Computed values

We ran r²SCAN+rVV10 on monoclinic Pb3S2Cl2 (C2/m) and found that its density of states effective mass of holes is 0.69 m_e, its hole effective density of states (Nv) at room temperature is 1.4e+19 cm^-3 and its energy spacing of the two uppermost valence bands is 0.42 eV. We ran r²SCAN+rVV10 with HSE06 band edges on Li(110) on AlF3(11−20) (rhombohedral trifluoride structure) and found that its Schottky barrier to the conduction band is 2.31 eV.